First-principles data

TiPt3SSe7 [No. 6] was studied in r2SCAN+D3(BJ)-ATM (remark: doubtful: it relaxed to a cell whose proportions differ from the given one's by over 8%), where its unit cell volume equals 262.7 Å³ and its number of formula units Z equals 1. Within r2SCAN+U, Fe7(BF4)F20 [No. 1] is found to have a unit cell volume (Z = 1) of 427.2 Å³. LaRh2B2C [I4/mmm] was studied in r2SCAN-L, where its unit cell volume (Z = 2) equals 157.1 Å³. TiOCl [No. 59] was studied in RPBE (remark: it relaxed far from the starting structure), where its cell volume (6 atoms) equals 123.3 Å³. Within r2SCAN+rVV10, Rb3AuGe4 [No. 59] is found to have a volume of the unit cell (16 atoms) of 516.5 Å³. PdPt2Co3O6 [No. 12] was studied in GGA-PBEsol, where its unit cell volume (Z = 2) equals 242.0 Å³. hexagonal graphite (C) was studied in rev-vdW-DF2, where its unit-cell volume (4 atoms) equals 34.93 Å³. ordered W0.5Mo0.5S2 [No. 187] was studied in r2SCAN+rVV10, where its cell volume V (6 atoms) equals 108.6 Å³ and its volume per atom equals 18.09 Å³.